Simulation summary

HfMo3O8 (Immm) was studied in BLYP (remark: another spin order may be lower), where its total magnetic moment equals 5.73 μB/formula unit.
Within r²SCAN+rVV10, Sb2P3N7 (P-42_1m) is found to have a total magnetic moment of 0.00 μB/formula unit.
Within r²SCAN+rVV10, Ni2CdPb (Fm-3m) is found to have a total magnetic moment of 0.00 μB/formula unit.
Ta4FeS8 (F-43m) was studied in hybrid DFT (HSE06) (remark: another spin order may be lower), where its total magnetic moment equals 4.01 μB/formula unit.
Within r²SCAN+rVV10, ZnIn2As2Te (P3m1) is found to have a total magnetic moment of 0.00 μB/formula unit.
Within DFT (r2SCAN), Li2Cr3TeO8 (P6_3mc) (remark: another spin order may be lower) is found to have a total magnetic moment of 8.01 μB/formula unit.
Within DFT (r2SCAN), Na6Mg7Pt16 (Fm-3m) is found to have a total magnetic moment of 0.00 μB/formula unit.
PdCu3Ga2 (P-3m1) was studied in DFT (r2SCAN), where its total magnetic moment equals 0.00 μB/formula unit.
Fe3Si (triiron silicide) (Fm-3m) was studied in optB88-vdW, where its total magnetic moment equals 5.0 μB/formula unit.
Within DFT (r2SCAN), CaAl2O4 (P21/m) is found to have a total magnetic moment of 0.00 μB/formula unit.
LaIr3 (R-3m) was studied in r²SCANh, where its total magnetic moment equals 0.00 μB/formula unit.
Sr8RuIrO12 (R-3) was studied in BLYP (remark: another spin order may be lower), where its total magnetic moment equals 3.00 μB/formula unit.
Mg2CoRhO6 (R3) was studied in DFT (r2SCAN), where its total magnetic moment equals 2.0 μB/formula unit.
Within optB88-vdW, NaSnSb (P63mc) is found to have a total magnetic moment of 0.00 μB/formula unit.
Si3B2N6 (R-3c) was studied in DFT (r2SCAN), where its total magnetic moment equals 0.00 μB/formula unit.
Within PBE+U, Na2Ti8CrO19 (C2/m) (remark: another spin order may be lower) is found to have a total magnetic moment of 2.01 μB/formula unit.
Na3InP2 (P2_1/c) was studied in DFT (r2SCAN), where its total magnetic moment equals 0.00 μB/formula unit.
Within DFT (r2SCAN), V9GaGe2 (Pmmm) is found to have a total magnetic moment of 0.00 μB/formula unit.
Within PBEsol+SOC, HoCo3Cu2 (P6/mmm) (remark: another spin order may be lower) is found to have a total magnetic moment of 7.39 μB/formula unit.
Within DFT (r2SCAN), BaTiO3 (barium titanate) (P2_1/c) is found to have a total magnetic moment of 0.00 μB/formula unit.
Within DFT (r2SCAN), NaAuH2 (R-3m) is found to have a total magnetic moment of 0.00 μB/formula unit.
Within PBEsol+SOC, MgAg2MnO4 (P2/m) (remark: other calculations of this phase find no net moment) is found to have a total magnetic moment of 3.00 μB/formula unit.
CsAgCl2 (Cmcm) was studied in r²SCAN+rVV10, where its total magnetic moment equals 0.00 μB/formula unit.
LuAgCd3Se5 (P3m1) was studied in r²SCAN+rVV10, where its total magnetic moment equals 0.00 μB/formula unit.
YCu (Cmcm) was studied in DFT (r2SCAN), where its total magnetic moment equals 0.00 μB/formula unit.
Hf3O5(O2) (P2_1/c) was studied in r²SCAN+rVV10, where its total magnetic moment equals 0.00 μB/formula unit.
Li4NiN2 (Immm) was studied in DFT (r2SCAN) (remark: not the ground state), where its total magnetic moment equals 2.00 μB/formula unit.
NiSBr (Pmmn) was studied in r²SCAN+rVV10, where its total magnetic moment equals 0.00 μB/formula unit.
Within hybrid DFT (HSE06), Rb3NiO2 (P4_2/mnm) is found to have a total magnetic moment of 1.00 μB/formula unit.
Ni3Fe (Fm-3m) was studied in DFT-PBE (remark: another spin order may be lower), where its total magnetic moment equals 4.50 μB/formula unit.
alumotantite (aluminum tantalate) was studied in hybrid DFT (HSE06), where its total magnetic moment equals 0.00 μB/formula unit.
Within r²SCAN+rVV10, CoNiB (Fmmm) (remark: other calculations of this phase find no net moment) is found to have a total magnetic moment of 1.43 μB/formula unit.